First-principles data

| compound | space group | system | functional | remark | result |
|---|---|---|---|---|---|
| Mo2C | P-31m | dilute P solute | r²SCAN | it replaces C | dissolution energy at saturation 2.42 eV; ΔV 10.7 Å³ per solute atom |
| FeB-type titanium monosilicide | Pnma | isolated S solute atom | r²SCAN | it replaces Si | dissolution energy at saturation 1.93 eV; ΔV -1.4 Å³ per solute atom |
| TiN (titanium nitride) | - | isolated Zn solute atom | r²SCAN | it replaces Ti | dissolution energy at saturation 1.08 eV; ΔV 0.8 Å³ per solute atom |
| hexagonal Fe$_{3}$Sn | - | isolated Si solute atom | r²SCAN | it replaces Sn | dissolution energy at saturation 0.68 eV; ΔV -8.9 Å³ per solute atom; μ$_{solute}$ -0.1 μ_B |
| L12 TiPt3 | Pm-3m | dilute Cu solute | r²SCAN | it replaces Ti | dissolution energy at saturation -0.82 eV; ΔV -3.3 Å³ per solute atom |